r2SCAN+U predicts that zircon-type ScVO₄ has a modulus of rigidity (G) of 47 GPa and an elastic modulus (E) of 129 GPa.
r2SCAN+rVV10 gives La₆SbAs₂P₃ [C2/m] an occupied Sb 5p band center relative to the Fermi level of -1.41 eV, an electron occupation of the 4s subshell per arsenic atom of 1.6, an occupied As 4s band center relative to the Fermi level of -9.55 eV, an electron occupation of the 4p subshell per arsenic atom of 3.9, an occupied As 4p band center relative to the Fermi level of -1.53 eV and an electron occupation of the 3p subshell per phosphorus atom of 4.0.
r2SCAN gives Ca3Ga3TaSi2O14 [P321] a vibrational free energy at 50 K of 75 meV/atom, a vibrational free energy at 100 K of 74 meV/atom, a vibrational free energy at 200 K of 64 meV/atom, a vibrational free energy at 298 K of 48 meV/atom, a vibrational free energy at 600 K of -36 meV/atom and a vibrational free energy at 1000 K of -201 meV/atom.
r2SCAN predicts that TaRu₂Pd [P4/mmm] has an imaginary dielectric function ε_2 (interband only) at 3 eV of 27 and an imaginary dielectric function ε_2 (interband only) at 5 eV of 10.
r2SCAN gives Ag₆CrSiO₈ [I4₁/amd] a partial DOS of Ag 4d states at E_F per eV and Ag atom of 0.038, a partial DOS of Cr 3d states at E_F per eV and Cr atom of 0.014, a partial DOS of Si 3p states at E_F per eV and Si atom of 0.00 and a partial DOS of O 2p states at E_F per eV and O atom of 0.029.
HSE06 predicts that Sn on In's site next to a vacancy of In in CuAu-I ordered InGaAs2 [P-4m2] (an ordered alloy) (remark: Sn_In–v_In can rearrange into a lower defect; v_In can rearrange into a lower defect) has an E_b (energy released on pairing) for E_F at the VBM of 0.28 eV, an E_b (energy released on pairing) for E_F at midgap of 0.48 eV, an E_b (energy released on pairing) for E_F at the CBM of 0.80 eV and an E_b (energy released on pairing) for neutral defects of 0.91 eV.
r2SCAN predicts that YAu₈Al₄ [I4/mmm] has a bare conduction-electron plasma energy E_p of 5.16 eV, a lowest of the three principal unscreened plasma energies of 4.73 eV, a lowest volume plasmon energy E_p of 13.43 eV, a LSPR quality factor −ε′/ε″ (λ = 633 nm) of 0.60, a solar absorptance of an opaque sample of 30 % and a daylight transmittance of a 10 nm film of 25 %.
r2SCAN gives Ti₃SnH [Pm3̄m] a volume per atom of 14.5 Å^3/atom.
HSE06 predicts that the (111) surface of AlNbO4 [P2/c] (ending in O over O and O, from the bulk band edges) has a conduction band minimum below the vacuum level of 3.67 eV.
r2SCAN predicts that Li₅PaSe₅ [C2/m] has a mean Bader effective charge Q_B of Li of 0.90 e, a mean Bader effective charge Q_B of Pa of 2.19 e and a mean Bader effective charge Q_B of Se of -1.34 e.
anisotropic Eliashberg theory in r2SCAN gives Sr3Nb4O12 [Im-3] an anisotropic Eliashberg Tc with the r2SCAN functional (incl. SOC correction, if any) of 0.0 K.
HSE06 predicts that FeCo₃Si₂ [C2/m] (external pressure of 2.5 GPa) (remark: doubtful) has a computed bandgap energy of 0.00 eV.
HSE06 predicts that Arᵢ diffusion in CdTe (zinc-blende, neutral charge state) (remark: this method missed its lab check) has a 3D migration barrier of 0.86 eV.
r2SCAN gives Ba₃Be₂O₅ [P2₁/c] a NN Be–O separation of 1.54 angstrom and a NN Ba–O separation of 2.66 angstrom.
r2SCAN gives GdRuIrSi₂ [I4̄m2] a principal component of the electric field gradient at the gadolinium site of -13.5 ×10²¹ V/m², a Gd-site field-gradient asymmetry parameter of 0.00, a magnitude of the Gd quadrupole coupling constant of 414 MHz, a highest nuclear quadrupole resonance frequency of gadolinium of 207 MHz and a Ru-site field-gradient asymmetry parameter of 0.01.
r2SCAN gives Ti3ZnC [Pm-3m] a bare conduction-electron plasma energy E_p of 3.45 eV, a lowest volume plasmon energy E_p of 16.21 eV, a solar absorptance of an opaque sample of 49 %, a daylight transmittance of a 10 nm film of 17 % and a mean imaginary dielectric constant ε₂ due to interband transitions at wavelengths of 800 to 2500 nm of 13.